First-principles data

Formula  Space group  Case  Method  First-shell Si bond distance (max.) [angstrom]  Strain perpendicular to the (001) plane [%]
α-strontium metasilicate  C2/c  +3.6% (001) biaxial strain  DFT (r2SCAN)  1.684  -2.922